Simulation summary

Cr5MnO16 (No. 2), element: Li by r2SCAN+U -> calculated band gap after filling with lithium 1.38 eV
CoAsO4 (No. 63), element: Li by r2SCAN+U -> calculated band gap after filling with lithium 3.12 eV